Calculated properties

crystal  space group  system  functional  result  expt.
Ta2MoPd  P4/mmm  -  r²SCAN  ρλ product along the least favorable axis 9.24 ×10⁻¹⁶ Ω m²  -
Pt3AuO6  Cmmm  -  r²SCAN  T_CW 70 K  -
Pd4Pt15Ag  P4/mmm  -  r²SCAN  absorptive part of the interband relative permittivity at 3 eV 10; absorptive part of the interband relative permittivity at 5 eV 4.4  -
La2MoO5(101) surface  I4/m  top layer O, then LaO, from the bulk band edges  HSE  VBM depth below vacuum 4.77 eV  -
MgCrV(PO4)2F2  P-1  -  r²SCAN+U  specific heat capacity at constant volume c_V (T = 298 K) 0.703 J/(g K)  -
natisite-type Li2TiSiO5  -  hole-type charge carriers  r²SCAN + spin-orbit coupling  peak relaxation-time-normalized power factor at 300 K 5.5 ×10¹⁰ W/(m K² s); peak relaxation-time-normalized power factor at 600 K 16 ×10¹⁰ W/(m K² s); peak relaxation-time-normalized power factor at 900 K 29 ×10¹⁰ W/(m K² s)  -
B2NP  I-42d  -  GGA-PBEsol  electron effective mass 0.33 mₑ  -
ScF3(110) [Pm-3m] on top of ZnF2(100) [P4_2/mnm]  -  -  r²SCAN+rVV10 with HSE06 band edges  band offset VBM(ScF3) − VBM(ZnF2) -0.85 eV; band offset CBM(ScF3) − CBM(ZnF2) 1.79 eV  -
Ca2CrVO7(010) surface  Cm  top layer Ca, then 2 O, from the bulk band edges  HSE  VBM depth below vacuum 5.27 eV  -
Nd(ClO4)3  P6_3/m  -  r²SCAN shifted to the HSE06 gap  static refractive index n(0) 1.65; electronic contribution to the dielectric constant 2.72; refractive index n (λ = 589 nm) 1.66; birefringence Δn at long wavelengths 0.004; birefringence at 589 nm 0.003; Abbe value 64  -
Sr2ZnHfS5  Cmc21  (130) surface, ending in S over S and S, from the bulk band edges  HSE  surface electron affinity (EA) 4.27 eV  -
Lu3Ir  Pnma  -  r²SCAN  N(E_F) with SOC 0.60 per eV per atom; E_coh with spin-orbit coupling 5.40 eV per atom  -
Sc2Te3(001) [Fddd] on top of InSe(0001) [R3m]  -  -  r²SCAN+rVV10 with HSE06 band edges  band offset VBM(Sc2Te3) − VBM(InSe) 1.27 eV; band offset CBM(Sc2Te3) − CBM(InSe) 0.48 eV  -
Cs2TeI6  Fm-3m  Te vacancy, in equilibrium with the phases into which the crystal would decompose  r²SCAN+rVV10 with HSE06 band edges  formation energy at the VBM for charge state +4 2.36 eV; formation energy at the VBM for charge state +3 2.25 eV; formation energy at the VBM for charge state +2 1.41 eV; formation energy at the VBM for charge state +1 1.69 eV; formation energy at the VBM for charge state 0 2.14 eV; formation energy at the VBM for charge state -1 3.54 eV  -
BiSb5Se6Te3  P3m1  -  DFT-LDA  computed lowest direct bandgap 0.430 eV  -
TiPdCu2  Pmmn  -  r²SCAN  CIELAB lightness L* 78; CIELAB a* (+ red, − green) 0.00; b* (CIELAB color) 3; C* 3  -
Na2CdTe2(211) surface  Ibam  -  r²SCAN  γ_surf 0.27 J m-2  -
Sr2NpVO6  P2_1/c  -  r²SCAN  elastic constant C11 235 GPa; elastic constant C12 117 GPa; elastic constant C13 111 GPa; elastic constant C22 226 GPa; elastic constant C23 98.4 GPa; elastic constant C33 243 GPa  -
orthorhombic perovskite MgTiO3  Pnma  -  r²SCAN  D_calc 4.056 g/cm3; avg. NN distance r_NN 1.971 Å; a-axis length 5.272 Å; b 7.407 Å; c-axis length 5.040 Å; average nearest-neighbor distance at the 6-coordinate Ti site 1.959 Å  MgTiO3 (R-3): density 3.85 g/cm³
Ti4Sn2C  I4/mmm  -  r²SCAN  average interband ε₂ between 800 and 2500 nm 31  -
PrCrGe3  P6_3/mmc  -  r²SCAN  orbital-resolved DOS at E_F for Pr 5d (eV⁻¹ per Pr atom) 0.22; orbital-resolved DOS at E_F for Cr 3d (eV⁻¹ per Cr atom) 0.44; orbital-resolved DOS at E_F for Ge 4s (eV⁻¹ per Ge atom) 0.032; orbital-resolved DOS at E_F for Ge 4p (eV⁻¹ per Ge atom) 0.13  -
Ag2CdP2S6  C2/c  nanosheet, 1L  MACE-MPA-0+D3(BJ) (machine-learned potential)  cleavage energy 0.44 J m-2  -
BeSe(110) [F-43m]/TaRuSb(110) [F-43m] interface  -  -  r²SCAN+rVV10  work of interfacial separation 1.03 J m-2; minimum interfacial distance 2.48 Å; potential step due to the interface dipole 0.398 eV  -
BaAs2O6  P-31m  at 300 K  r²SCAN  median free path of the heat carriers 21 nm; κ-weighted median phonon speed 3.2 km/s; median relaxation time τ of the heat carriers 8.9 ps  -